r2SCAN+U run on Cu2CoO4 [Fd-3m, cubic] finished: shear modulus G = 66.0 GPa, Young's modulus = 177 GPa, ν = 0.34, calculated density = 5.91 g/cm^3, bulk modulus = 185 GPa, universal anisotropy index A^U = 0.53
OFR2 run on Cr4CH3 [Pm-3m] finished: maximum local magnetic moment = 2.09 μB, magnetization = 0.03 T, absolute spin polarisation at the Fermi level = 56 %
DFT-r2SCAN run on TiCo3Ga2 [P-3m1, trigonal] finished: EFG Vzz (Ti) = -0.23 ×10²¹ V/m², (Vxx − Vyy)/Vzz at the Ti site = 0.88, Ti quadrupolar coupling magnitude = 1.36 MHz, highest-frequency Ti NQR line = 0.267 MHz
DFT-r2SCAN run on YSc2RhGa3Ge2 [Amm2, orthorhombic] finished: mean imaginary dielectric constant ε₂ due to interband transitions at wavelengths of 800 to 2500 nm = 17